We ran r²SCAN on tetragonal Sr$_{4}$As$_{2}$O (space group I4/mmm) and found that its unit cell volume (14 atoms) is 384.3 Å³ and its volume per atom is 27.45 Å³.

When MnFeB2 (space group Amm2) is calculated with MACE-MPA-0 (machine-learned potential), the unit cell volume is 62.28 Å³, the number of atoms in the cell is 8 and the volume per atom is 7.785 Å³.

When Ba3Si2Ge2 (space group Immm) is calculated with LDA, the unit cell volume (14 atoms) is 384.9 Å³.

When cubic nickel (space group Im$\bar{3}$m) is calculated with GGA-PBE, the unit cell volume (2 atoms) is 22.02 Å³.

When YNbSe4 (space group P-6m2) is calculated with PBE+D3(BJ), the unit cell volume is 143.0 Å³ and the number of formula units Z is 1.

When monoclinic LiLa$_{2}$YTa$_{2}$O$_{8}$F$_{4}$ (space group C2/c) is calculated with r²SCAN, the unit cell volume is 950.4 Å³ and the number of formula units Z is 4.

We ran PET-MAD-S 1.6 (machine-learned potential) on monoclinic AgPdAuSn$_{4}$ (space group P2/m) and found that its unit cell volume (14 atoms) is 321.4 Å³ and its volume per atom is 22.95 Å³.

We ran r²SCAN+rVV10 on tetragonal CuCd$_{2}$AlTe$_{4}$ (space group I$\bar{4}$2m) and found that its unit cell volume is 489.6 Å³ and its number of atoms in the cell is 16.